* ZrRhZn4 [F-43m]: DFT-r2SCAN Zr 4d PDOS per atom integrated over occupied states 3.6, centre of gravity of the occupied Zr 4d states with respect to the Fermi energy -2.76 eV, Rh 4d PDOS per atom integrated over occupied states 8.6, centre of gravity of the occupied Rh 4d states with respect to the Fermi energy -2.92 eV, Zn 3d PDOS per atom integrated over occupied states 9.9, centre of gravity of the occupied Zn 3d states with respect to the Fermi energy -8.28 eV
* Cs3GaAs2 [P21/c]: r²SCAN+rVV10 me* (DOS) 0.30 m0, effective conduction band density of states (300 K) 4e+18 cm⁻³, energy separation to the next conduction band 0.30 eV, mh* 4.1 m0, mh* (DOS) 3.7 m0, VB effective density of states at room temperature 1.8e+20 cm⁻³